Simulation summary

| Formula | Space group | Method | Undoped carriers of each sign (300 K) [per cm³] | Undoped carriers of each sign (600 K) [per cm³] | Undoped carriers of each sign (900 K) [per cm³] |
|---|---|---|---|---|---|
| WC-type niobium mononitride | P6̄m2 | HSE06 with spin–orbit coupling | 9.1e+19 | 1.2e+20 | 1.7e+20 |